Pb3Sc4O9 (R3) | SevenNet-0+D3(BJ) (machine-learned potential) | unit cell volume (hexagonal axes, Z = 3) 665.5 Å³ | volume per atom 13.87 Å³
monoclinic SrPt₂As₂ (P2₁/c) | r2SCAN | unit cell volume (Z = 4) 401.1 Å³
tetragonal Y₈Ge₅Se (I4̄) | r2SCAN | unit cell volume (Z = 2) 686.0 Å³ | volume per atom 24.50 Å³
orthorhombic AuTe₂I (Pmma) | WC | unit cell volume 241.3 Å³ | number of atoms in the cell 8